Simulation summary

CuInTe2(001) (I-42d) on ZnCl2(010) (Pna21) was studied in r2SCAN+rVV10 with HSE06 band edges, where its valence band offset of CuInTe2 with respect to ZnCl2 equals 2.64 eV and its conduction band offset of CuInTe2 with respect to ZnCl2 equals -2.10 eV.
Within r2SCAN+rVV10 with HSE06 band edges, Ag3AsSe3(11-20) (R3c) on RbDyO2(10-14) (R-3m) (remark: 4f levels left out) is found to have a valence band offset of Ag3AsSe3 with respect to RbDyO2 of 1.28 eV and a conduction band offset of Ag3AsSe3 with respect to RbDyO2 of -2.41 eV.
Within r2SCAN+rVV10 with HSE06 band edges, SiSe2(010) (Ibam) on GaAs(110) (F-43m) is found to have a valence band offset of SiSe2 with respect to GaAs of -1.08 eV and a conduction band offset of SiSe2 with respect to GaAs of 0.27 eV.
Within r2SCAN+rVV10 with HSE06 band edges, LaFeO3(110) (Pnma) on BeO(0001)A (P63mc) is found to have a valence band offset of LaFeO3 with respect to BeO of 4.52 eV and a conduction band offset of LaFeO3 with respect to BeO of -1.41 eV.
Within r2SCAN+rVV10 with HSE06 band edges, F-43m SiC(100) on Pn-3m SiC2N4(100) is found to have a valence band offset of SiC with respect to SiC2N4 of 1.49 eV and a conduction band offset of SiC with respect to SiC2N4 of -1.85 eV.
Within r2SCAN+rVV10 with HSE06 band edges, KLaS2(0001) (R-3m) on WSe2(0001) (P63/mmc) is found to have a valence band offset of KLaS2 with respect to WSe2 of 0.700 eV and a conduction band offset of KLaS2 with respect to WSe2 of 2.73 eV.
Within r2SCAN+rVV10 with HSE06 band edges, F-43m BAs(110) on R-3m B(01-12) is found to have a valence band offset of BAs with respect to B of -0.0435 eV and a conduction band offset of BAs with respect to B of -0.342 eV.
Within r2SCAN+rVV10 with HSE06 band edges, NaF(100) (Fm-3m) on K2MgH4(001) (I4/mmm) is found to have a valence band offset of NaF with respect to K2MgH4 of -4.19 eV and a conduction band offset of NaF with respect to K2MgH4 of 0.0465 eV.
Within r2SCAN+rVV10 with HSE06 band edges, Al2O3(11-23) (R-3c) on NdN(100) (Fm-3m) (remark: 4f levels left out) is found to have a valence band offset of Al2O3 with respect to NdN of -3.33 eV and a conduction band offset of Al2O3 with respect to NdN of 4.37 eV.
PbSe(110) (Fm-3m) on CuAlS2(110) (I-42d) was studied in r2SCAN+rVV10 with HSE06 band edges, where its valence band offset of PbSe with respect to CuAlS2 equals 0.520 eV and its conduction band offset of PbSe with respect to CuAlS2 equals -2.30 eV.
SnO2(110) (P42/mnm) on MgO(100) (Fm-3m) was studied in r2SCAN+rVV10 with HSE06 band edges, where its valence band offset of SnO2 with respect to MgO equals -0.87 eV and its conduction band offset of SnO2 with respect to MgO equals -4.71 eV.
Within r2SCAN+rVV10 with HSE06 band edges, Pnma BaCl2(001) on C2/c Lu2SiO5(11-1) is found to have a valence band offset of BaCl2 with respect to Lu2SiO5 of -0.09 eV and a conduction band offset of BaCl2 with respect to Lu2SiO5 of -0.36 eV.
Within r2SCAN+rVV10 with HSE06 band edges, Rb2HgO2(110) (I4/mmm) on BN(0001) (P63/mmc), lattice match 2 is found to have a valence band offset of Rb2HgO2 with respect to BN of 1.75 eV and a conduction band offset of Rb2HgO2 with respect to BN of -0.372 eV.
InGaSb2(001) (P-4m2) [zincblende (100)] on Ca2AsI(10-14) (R-3m) was studied in r2SCAN+rVV10 with HSE06 band edges, where its valence band offset of InGaSb2 with respect to Ca2AsI equals 1.29 eV and its conduction band offset of InGaSb2 with respect to Ca2AsI equals -0.698 eV.
Within r2SCAN+rVV10 with HSE06 band edges, PbZrO3(100) (Pbam) on CdTe(110) (F-43m) is found to have a valence band offset of PbZrO3 with respect to CdTe of -0.372 eV and a conduction band offset of PbZrO3 with respect to CdTe of 1.87 eV.
Fm-3m GeTe(100) on P-4m2 AlInP2(100) [zincblende (110)] was studied in r2SCAN+rVV10 with HSE06 band edges, where its valence band offset of GeTe with respect to AlInP2 equals 0.68 eV and its conduction band offset of GeTe with respect to AlInP2 equals -1.23 eV.